{"compound": "Ba4P2S", "space_group": "Pnma", "method": "r2SCAN+rVV10", "unit-cell volume (28 atoms) [Å³]": 981.1}
{"compound": "LiRuAl2", "space_group": "Fm-3m", "method": "PET-OMAD-S (machine-learned potential)", "unit-cell volume [Å³]": 212.9, "number of formula units Z": 4}
{"compound": "Ag4SnSb", "space_group": "P4mm", "method": "DFT (PBEsol)", "unit-cell volume (Z = 1) [Å³]": 120.0, "volume per atom [Å³]": 19.99}
{"compound": "CdZn2O3", "space_group": "P3m1", "method": "MACE-MPA-0+D3(BJ) (machine-learned potential)", "unit-cell volume (Z = 1) [Å³]": 81.01, "volume per atom [Å³]": 13.50}
{"compound": "SnGeSe2", "space_group": "R3m", "method": "DFT (r2SCAN)", "unit-cell volume (hexagonal axes) [Å³]": 331.8, "number of formula units Z": 3}
{"compound": "Ga4AlBN6", "space_group": "R3", "method": "PET-OMAD-S (machine-learned potential)", "unit-cell volume (hexagonal axes) [Å³]": 365.8, "number of formula units Z": 3}
{"compound": "Mn6Ge11O28", "space_group": "P-1", "method": "r2SCAN+U+rVV10", "unit-cell volume (45 atoms) [Å³]": 482.4, "volume per atom [Å³]": 10.72}
{"compound": "Al6AsSb5", "space_group": "Pmm2", "method": "DFT (r2SCAN)", "unit-cell volume (12 atoms) [Å³]": 340.2}
{"compound": "KY4Th3As6Te2", "space_group": "P2/m", "method": "DFT (r2SCAN)", "unit-cell volume (32 atoms) [Å³]": 896.0}
{"compound": "NbCo4Ga", "space_group": "F-43m", "method": "DFT (r2SCAN)", "unit-cell volume (Z = 4) [Å³]": 284.8}
{"compound": "brownmillerite Ca2Al2O5", "method": "DFT (PBEsol)", "unit-cell volume (36 atoms) [Å³]": 405.7}
{"compound": "Hf2SnC MAX phase", "method": "r2SCAN+D3", "unit-cell volume [Å³]": 136.8, "number of atoms in the cell": 8}
{"compound": "TaIrNi", "space_group": "P63/mmc", "method": "hybrid DFT (HSE06)", "unit-cell volume [Å³]": 83.08, "number of atoms in the cell": 6, "volume per atom [Å³]": 13.85}
{"compound": "RbCs2As", "space_group": "Fm-3m", "method": "DFT (r2SCAN)", "unit-cell volume (Z = 4) [Å³]": 675.3}
{"compound": "MgCdZnSe3", "space_group": "P3m1", "method": "WC", "unit-cell volume [Å³]": 155.8, "number of formula units Z": 1}
{"compound": "CoNi3Cu3", "space_group": "R3m", "method": "DFT (r2SCAN)", "unit-cell volume (hexagonal axes, Z = 3) [Å³]": 229.7, "volume per atom [Å³]": 10.94}
{"compound": "BaCuPH", "space_group": "P4/nmm", "method": "r2SCAN+rVV10", "unit-cell volume (8 atoms) [Å³]": 151.1}
{"compound": "rutile CuF2", "space_group": "P42/mnm", "method": "PBEsol+U", "unit-cell volume (6 atoms) [Å³]": 67.20}
{"compound": "Cu3Si3B2", "space_group": "P-1", "method": "DFT (r2SCAN)", "unit-cell volume (48 atoms) [Å³]": 614.9}
{"compound": "Cd2Zn4S3Se3", "space_group": "Cm", "method": "MACE-MPA-0 (machine-learned potential)", "unit-cell volume [Å³]": 572.4, "number of formula units Z": 2}
{"compound": "NiSiP", "space_group": "P213", "method": "DFT (PBE)", "unit-cell volume (12 atoms) [Å³]": 169.8, "volume per atom [Å³]": 14.15}
{"compound": "ZrGe2CuN", "space_group": "P4/mmm", "method": "mBEEF", "unit-cell volume [Å³]": 76.98, "number of atoms in the cell": 5, "volume per atom [Å³]": 15.40}
{"compound": "La3LuSe6", "space_group": "Pnnm", "method": "vdW-DF-cx", "unit-cell volume [Å³]": 1057, "number of atoms in the cell": 40, "volume per atom [Å³]": 26.43}
{"compound": "4H polytype of PbI2", "method": "HSE06+D3", "unit-cell volume (Z = 2) [Å³]": 242.0}